First-principles data

According to r2SCAN+U+rVV10, Be2Co(BO3)2 (R-3) has a formation energy of -2.5 eV/atom. According to r2SCAN meta-GGA, MgSc₂SnO₆ (R3, rhombohedral) (remark: signs depend on the cell's orientation) has a Pockels coefficient (r33) of 4.36 pm/V, a Pockels coefficient (r22) of -1.21 pm/V, a Pockels coefficient (r11) of -1.11 pm/V, a Pockels coefficient (r13) of -0.88 pm/V, a Pockels coefficient (r51) of -0.44 pm/V and a Pockels coefficient (r41) of -0.41 pm/V. According to r2SCAN+rVV10, BaCaCuAl (R3m, rhombohedral) has a magnetic moment of 0.1 μB/atom. At the r2SCAN+rVV10 level, NaHgCl₃ (Pnma, orthorhombic) shows a density of 4.24 g/cm³.